First-principles data

According to TM, zinc-blende MnTe (remark: not the ground state) has a unit cell volume (Z = 4) of 247.8 Å³. At the PET-MAD-S 1.6 (machine-learned potential) level, ZnAgSH (R-3m) shows a cell volume V (hexagonal axes, 24 atoms) of 369.7 Å³. According to r2SCAN+rVV10, half-Heusler PtTiSb has a cell volume V of 240.0 Å³ and a number of atoms in the cell of 12. At the GGA-PBEsol level, Pd4Pt4Mg (I4/mmm) shows a unit cell volume (18 atoms) of 266.3 Å³. At the HSEsol level, Rh8BaK7Rb16Cl48 (Cm) shows a cell volume of 5179 Å³ and a number of formula units Z of 2. According to r²SCAN, Be7B2Se10 (C2) has a conventional cell volume of 651.7 Å³ and a number of formula units Z of 2. According to GGA-PBE, YCoAl4 (Cmcm) has a unit cell volume (Z = 4) of 414.0 Å³. At the GGA-PBEsol level, PtRh2Cu3 (P3m1) shows a conventional cell volume of 77.40 Å³ and a number of formula units Z of 1. At the GGA-PBE level, Hf2BiKO6 (P4/mmm) shows a unit cell volume of 140.2 Å³ and a number of atoms in the cell of 10. According to PET-OMat-S (machine-learned potential), Ni2Mo3V3 (R32) has a unit-cell volume (hexagonal axes, Z = 3) of 327.1 Å³. According to SCAN+rVV10, AgRu2Nb (P4/mmm) has a unit-cell volume of 59.57 Å³, a number of atoms in the cell of 4 and a volume per atom of 14.89 Å³. According to r2SCAN+rVV10, C38H34Br2P2Pd (P-1) has a unit cell volume (Z = 1) of 794.6 Å³ and a volume per atom of 10.32 Å³.